Simulation summary

| Crystal | Symmetry | Method | Result | experimental value |
|---|---|---|---|---|
| Ti<sub>4</sub>Mo<sub>2</sub>C<sub>3</sub>S<sub>3</sub> | C2/c | r2SCAN meta-GGA | energy above hull 31 meV/atom; cohesive energy 6.21 eV/atom; states at Fermi level 0.32 per eV per atom; unenhanced Sommerfeld coefficient 9.0 mJ/(mol K²); density 5.66 g/cm³ | - |
| Co4N | Pm-3m | r2SCAN meta-GGA | energy above hull 94 meV/atom; cohesive energy 4.65 eV/atom; states at Fermi level 0.98 per eV per atom; unenhanced Sommerfeld coefficient 11.50 mJ/(mol K²); density 8.16 g/cm³ | - |
| Mg<sub>4</sub>PtCu<sub>2</sub> | R-3m | r2SCAN meta-GGA | energy above hull 106 meV/atom; cohesive energy 3.20 eV/atom; states at Fermi level 0.36 per eV per atom; unenhanced Sommerfeld coefficient 5.95 mJ/(mol K²); density 5.83 g/cm³; formation energy with spin-orbit coupling -0.293 eV/atom | - |
| Pd3CuAu | C2/c | r2SCAN meta-GGA | energy above hull 13 meV/atom; cohesive energy 4.00 eV/atom; states at Fermi level 0.74 per eV per atom; unenhanced Sommerfeld coefficient 8.70 mJ/(mol K²); density 12.98 g/cm³; formation energy with spin-orbit coupling -0.087 eV/atom | - |
| Hf<sub>2</sub>Co<sub>2</sub>Ir<sub>2</sub>InAl | P-4m2 | r2SCAN meta-GGA | energy above hull 0.0 meV/atom; cohesive energy 6.02 eV/atom; states at Fermi level 0.29 per eV per atom; unenhanced Sommerfeld coefficient 5.36 mJ/(mol K²); density 13.36 g/cm³; formation energy with spin-orbit coupling -0.714 eV/atom | - |
| RuCo<sub>5</sub>Cu<sub>2</sub> | Immm | PBEsol+DMFT | electronic heat capacity coefficient γ 133.04 mJ/(mol K²) | - |
| Li<sub>2</sub>SrB<sub>14</sub> | P4/mbm | r2SCAN, harmonic | ratio of the lowest phonon gap's upper edge to its lower (1 if there is no gap) by r2SCAN 1.07; zero-point energy by r2SCAN 111.5 meV per atom; vibrational entropy at 298 K by r2SCAN 182 J/(mol K) | - |
| Mg<sub>2</sub>RhAu<sub>6</sub> | C2/m | r2SCAN meta-GGA | energy above hull 41 meV/atom; cohesive energy 3.59 eV/atom; states at Fermi level 0.35 per eV per atom; unenhanced Sommerfeld coefficient 7.29 mJ/(mol K²); density 14.57 g/cm³; formation energy with spin-orbit coupling -0.332 eV/atom | - |
| KNaBa<sub>7</sub>Al<sub>12</sub>O<sub>24</sub>Te | R3m | r2SCAN, harmonic | ratio of the lowest phonon gap's upper edge to its lower (1 if there is no gap) by r2SCAN 1.01; zero-point energy by r2SCAN 72.2 meV per atom; vibrational entropy at 298 K by r2SCAN 1007 J/(mol K) | - |
| Li<sub>3</sub>SrN<sub>3</sub> | P1 | a learned potential, harmonic, at constant volume, on a structure that the potential relaxed and DFT didn't | harmonic heat capacity at 298 K by a learned potential 135.1 J/(mol K) | - |
| ordered Ta<sub>0.5</sub>Nb<sub>0.5</sub>Mn | P4/mmm | r2SCAN meta-GGA | cohesive energy 5.26 eV/atom; states at Fermi level 0.25 per eV per atom; unenhanced Sommerfeld coefficient 1.20 mJ/(mol K²); density 11.25 g/cm³; formation energy with spin-orbit coupling -0.061 eV/atom | - |
| CaCu<sub>2</sub>Al<sub>3</sub> | P6/mmm | r2SCAN, harmonic, at constant volume | harmonic heat capacity at 298 K by r2SCAN 136.8 J/(mol K) | - |
| CaFe<sub>2</sub>(P<sub>2</sub>O<sub>7</sub>)<sub>2</sub> | P-1 | r2SCAN+U | isochoric heat capacity (50 K) 48 J/(mol K); isochoric heat capacity (100 K) 136 J/(mol K); isochoric heat capacity (200 K) 262 J/(mol K); isochoric heat capacity (298 K) 338 J/(mol K); isochoric heat capacity (600 K) 449 J/(mol K); isochoric heat capacity (1000 K) 494 J/(mol K) | - |
| ZnHfNbC | P2/m | PBEsol+DMFT | electronic heat capacity coefficient γ 5.732 mJ/(mol K²) | - |
| Ca<sub>3</sub>Mg<sub>2</sub>Ni<sub>13</sub> | R-3m | r2SCAN meta-GGA | energy above hull 19 meV/atom; cohesive energy 4.01 eV/atom; states at Fermi level 0.71 per eV per atom; unenhanced Sommerfeld coefficient 30.2 mJ/(mol K²); density 6.25 g/cm³ | - |
| TmRh3B2 | P6/mmm | r2SCAN meta-GGA | energy above hull 3 meV/atom; states at Fermi level 0.35 per eV per atom; unenhanced Sommerfeld coefficient 4.92 mJ/(mol K²); density 10.72 g/cm³ | - |
| CaPdZn2Ge | Imm2 | r2SCAN meta-GGA | energy above hull 115 meV/atom; cohesive energy 3.10 eV/atom; states at Fermi level 0.47 per eV per atom; unenhanced Sommerfeld coefficient 5.60 mJ/(mol K²); density 6.26 g/cm³ | - |
| Hg<sub>2</sub>CdS<sub>3</sub> | Cc | a learned potential, quasi-harmonic to first order, at constant pressure, without any electrons' part, on a structure that the potential relaxed and DFT didn't | heat capacity at constant pressure at 300 K by a learned potential 139.2 J/(mol K) | - |
| EuPb<sub>3</sub> | Pm-3m | r2SCAN meta-GGA | energy above hull 0.0 meV/atom; cohesive energy 3.15 eV/atom; states at Fermi level 0.27 per eV per atom; unenhanced Sommerfeld coefficient 2.52 mJ/(mol K²); density 10.71 g/cm³; formation energy with spin-orbit coupling -0.511 eV/atom | formation enthalpy -41.94 kcal/mol (AuCu3 type, 298 K, DTA) |
| silicon tetrafluoride (SiF<sub>4</sub>) | I-43m | r2SCAN+rVV10 | isochoric heat capacity (50 K) 33.0 J/(mol K); isochoric heat capacity (100 K) 53.0 J/(mol K); isochoric heat capacity (200 K) 76.5 J/(mol K); isochoric heat capacity (298 K) 90.5 J/(mol K); isochoric heat capacity (600 K) 111.0 J/(mol K); isochoric heat capacity (1000 K) 119.0 J/(mol K) | - |
| Au6GaGe2 | C2/m | r2SCAN meta-GGA | energy above hull 104 meV/atom; cohesive energy 3.41 eV/atom; states at Fermi level 0.37 per eV per atom; unenhanced Sommerfeld coefficient 7.74 mJ/(mol K²); density 13.06 g/cm³; formation energy with spin-orbit coupling 0.046 eV/atom | - |
| HfSnVS<sub>6</sub> | P312 | PBEsol+DMFT | electronic heat capacity coefficient γ 20.709 mJ/(mol K²) | - |
| FeCu<sub>2</sub>Al<sub>4</sub> | I4/mmm | r2SCAN meta-GGA | energy above hull 52 meV/atom; cohesive energy 4.04 eV/atom; states at Fermi level 0.30 per eV per atom; unenhanced Sommerfeld coefficient 4.90 mJ/(mol K²); density 4.93 g/cm³ | - |
| Ta<sub>2</sub>NbWC<sub>4</sub> | P4mm | PBEsol+DMFT | electronic heat capacity coefficient γ 7.040 mJ/(mol K²) | - |
| ErFeC2 | Amm2 | PBEsol+DMFT | electronic heat capacity coefficient γ 11.840 mJ/(mol K²) | - |
| Mg<sub>3</sub>MoN<sub>4</sub> | C2/m | r2SCAN meta-GGA | vibrational entropy (50 K) 4.0 J/(mol K); vibrational entropy (100 K) 20.0 J/(mol K); vibrational entropy (200 K) 71.2 J/(mol K); vibrational entropy (298 K) 120.8 J/(mol K); vibrational entropy (600 K) 235.2 J/(mol K); vibrational entropy (1000 K) 331.2 J/(mol K) | - |
| Ni<sub>6</sub>Pd<sub>2</sub>N | Fm-3m | r2SCAN meta-GGA | energy above hull 61 meV/atom; cohesive energy 4.49 eV/atom; states at Fermi level 1.21 per eV per atom; unenhanced Sommerfeld coefficient 25.65 mJ/(mol K²); density 9.63 g/cm³ | - |
| ordered W<sub>0.5</sub>Mo<sub>0.5</sub>O<sub>2</sub> | Cmmm | harmonic phonons (r2SCAN+U, with PBEsol+U's Born charges) | ratio of the lowest phonon gap's upper edge to its lower (1 if there is no gap) by r2SCAN+U 1; zero-point energy by r2SCAN+U 71.2 meV per atom; vibrational entropy at 298 K by r2SCAN+U 52.5 J/(mol K); harmonic heat capacity at 298 K by r2SCAN+U 55.5 J/(mol K) | - |
| Nb<sub>5</sub>MnRu<sub>10</sub>B<sub>4</sub> | P4/m | r2SCAN meta-GGA | energy above hull 0.0 meV/atom; cohesive energy 6.65 eV/atom; states at Fermi level 0.36 per eV per atom; unenhanced Sommerfeld coefficient 17.0 mJ/(mol K²); density 10.02 g/cm³ | - |
| TiNbCu<sub>2</sub>Si<sub>4</sub> | P4mm | r2SCAN meta-GGA | energy above hull 0.0 meV/atom; cohesive energy 5.15 eV/atom; states at Fermi level 0.18 per eV per atom; unenhanced Sommerfeld coefficient 3.44 mJ/(mol K²); density 5.73 g/cm³ | - |
| Zr9C2N4 | P-3c1 | r2SCAN meta-GGA | energy above hull 103 meV/atom; cohesive energy 7.00 eV/atom; states at Fermi level 0.72 per eV per atom; unenhanced Sommerfeld coefficient 25.6 mJ/(mol K²); density 6.75 g/cm³ | - |
| Hf<sub>2</sub>Ti<sub>2</sub>O | P-3m1 | PBEsol+DMFT | electronic heat capacity coefficient γ 12.920 mJ/(mol K²) | - |